HSE06, as a correction to r²SCAN+rVV10 run on orthorhombic In(OH)S(0 1 0) slab (Cmc2₁) finished: surface ionisation energy by HSE06 at the most stable face = 5.42 eV, surface electron affinity by HSE06 = 3.56 eV